Calculated properties

compound  space group  method  Fermi energy range ΔEF between the two doping limits [eV]
SnMg2GeP4  I-4  derived from HSE06, and from the study of doping limits (r²SCAN, against HSE06's band edges)  1.21